Simulation summary

At the DFT (PBEsol) level, Ba2ZrSnS6 (P4/mmm) shows a unit cell volume of 248.5 Å³ and a number of atoms in the cell of 10.
According to DFT (PBEsol), Ag4Al3GaTe8 (Cm) has a unit cell volume of 965.6 Å³, a number of formula units Z of 2 and a volume per atom of 30.17 Å³.
At the DFT (r2SCAN) level, La2InTe (Cmcm) shows a unit cell volume of 541.6 Å³ and a number of formula units Z of 4.
At the AM05 level, IrAl2 (P-62m) shows a unit cell volume of 129.1 Å³, a number of atoms in the cell of 9 and a volume per atom of 14.35 Å³.
According to revPBE+D3, hexagonal perovskite Ba5Nb4O15 has a unit cell volume of 345.4 Å³, a number of formula units Z of 1 and a volume per atom of 14.39 Å³.
At the DFT (r2SCAN) level, Sc9Al3O2 (P-3m1) shows a unit cell volume of 255.9 Å³ and a number of formula units Z of 1.
At the DFT (LDA) level, SbNiS3 (C2/m) shows a unit cell volume (Z = 4) of 370.6 Å³.
According to DFT (r2SCAN), HfMnGe (P-62m) has a unit cell volume of 149.1 Å³ and a number of formula units Z of 3.
At the DFT (r2SCAN) level, LaPdSb (P63mc) shows a unit cell volume of 153.1 Å³ and a number of atoms in the cell of 6.
At the r2SCAN+D3(BJ) level, HfSnSe3Te (P3m1) shows a unit cell volume of 162.8 Å³ and a number of formula units Z of 1.
According to DFT (r2SCAN), CaLaRh2In4 (Amm2) has a unit cell volume of 363.2 Å³ and a number of atoms in the cell of 16.
According to BLYP, TaWB (P4/mbm) has a unit cell volume (12 atoms) of 162.3 Å³.
At the DFT (r2SCAN) level, Ta3Fe8In (P3m1) shows a unit cell volume (Z = 1) of 163.4 Å³ and a volume per atom of 13.62 Å³.
At the DFT (PBE) level, Co2NiAl (P-6m2) shows a unit cell volume (4 atoms) of 46.61 Å³.
At the DFT (r2SCAN) level, As2O2Se (I4/mmm) shows a unit cell volume of 142.4 Å³ and a number of atoms in the cell of 10.
According to MACE-MPA-0 (machine-learned potential), MoCu (R-3m) has a unit cell volume (hexagonal axes, 6 atoms) of 84.73 Å³.
According to DFT (r2SCAN), HfBi (P213) has a unit cell volume of 191.0 Å³ and a number of formula units Z of 4.
According to MACE-MPA-0 (machine-learned potential), rhombohedral perovskite BiAlO3 has a unit cell volume (hexagonal axes, 30 atoms) of 348.5 Å³.
According to PET-OMat-S (machine-learned potential), Mg3ZnSe4 (P-43m) has a unit cell volume of 209.1 Å³ and a number of formula units Z of 1.
According to MACE-MPA-0 (machine-learned potential), Ta2VCN2 (P3m1) has a unit cell volume of 62.38 Å³ and a number of formula units Z of 1.
According to DFT (r2SCAN), Ag2Zn9Al (P4/mmm) has a unit cell volume of 178.2 Å³ and a number of formula units Z of 1.
At the HISS level, BaTiN2 (P4/nmm) shows a unit cell volume of 125.3 Å³ and a number of formula units Z of 2.
At the DFT (r2SCAN) level, Zr3Te (I-4) shows a unit cell volume of 735.0 Å³, a number of atoms in the cell of 32 and a volume per atom of 22.97 Å³.
At the DFT (r2SCAN) level, MgPbSSe (P4/mmm) shows a unit cell volume of 97.58 Å³ and a number of formula units Z of 1.